Calculated properties

crystal, symmetry, functional, remark, net magnetic moment [μB/formula unit]
Cu6CrO8, Fm-3m, HSE06, -, 0.00
Gd3 O1, "P6_322, #182", PBEsol+U, another spin order may be lower, 23.03
Cl1 Ni1 O3 Sr2, "P4/nmm, #129", HSE06, -, 1.00
Co1 Lu1 Sn1, "Pnma, #62", r2SCAN+rVV10, -, 0.00
S2 V1, "P6_3mc, #186", r2SCAN+rVV10, -, 1.00
trirutile-type NiTa2O6, -, LAK, -, 2.00
K2Pu3S6, C2/m, r2SCAN+rVV10, -, 14.00
Al5 Mn1 Ru2, "I4/mmm, #139", r2SCAN, another spin order may be lower, 1.90
NaGdRe4O16·4H2O, "P-4n2, #118", r2SCAN, -, 7.00
Ba1 K2 Np2 S7, "I4/mmm, #139", r2SCAN+rVV10, -, 0.00
Cr6 Hf1 N8 Zr1, "Fmmm, #69", r2SCAN, not the ground state, 17.3
Fe6 Ge6 U1, "P6/mmm, #191", PBEsol+SOC, another spin order may be lower, 8.31